With r2SCAN, we obtain for La3Au2Ga9 (space group Immm) an imaginary part of the interband dielectric function at 0.5 eV of 76, an imaginary part of the interband dielectric function at 0.75 eV of 50, an imaginary part of the interband dielectric function at 1 eV of 37, an imaginary part of the interband dielectric function at 1.25 eV of 31, an imaginary part of the interband dielectric function at 1.5 eV of 30 and an imaginary part of the interband dielectric function at 2 eV of 28. Calculations on TaCoB (space group Pnma, orthorhombic) with r2SCAN yield a V/N of 10.8 Å^3/atom. Calculations on Pa₂TeO₈ (space group C2/m, monoclinic) with r2SCAN yield a bulk modulus B of 161 GPa. Calculations on pyrazine (C₄H₄N₂) with r²SCAN+rVV10 yield a formation energy of 0.06 eV atom⁻¹. Calculations on the hexagonal NbAu₂(101̄1)/antifluorite K₂Te(110) interface with r²SCAN+rVV10 (remark: this method failed a lab check: work of separation) yield a work per unit area to separate the interface into two free surfaces of 0.836 J/m^2. Calculations on Np(PO4)F (space group C2/m) with r2SCAN yield a first-neighbor distance r(P–O) of 1.52 Å, a first-neighbor distance r(Np–O) of 2.21 Å and a first-neighbor distance r(Np–F) of 2.24 Å. With r2SCAN, we obtain for Y3Mg3Ir2Ag (space group P-62m) an imaginary part of the interband dielectric function at 0.5 eV of 84, an imaginary part of the interband dielectric function at 0.75 eV of 56, an imaginary part of the interband dielectric function at 1 eV of 43, an imaginary part of the interband dielectric function at 1.25 eV of 32, an imaginary part of the interband dielectric function at 1.5 eV of 21 and an imaginary part of the interband dielectric function at 2 eV of 18. With DD-RSH-CAM, we obtain for a Zn-site vacancy in ZnSiAsP (space group Cc, monoclinic) (remark: further charges may be stable) an E(−/2−) - E_VBM of 0.69 eV and an E_CBM - E(−/2−) of 1.15 eV.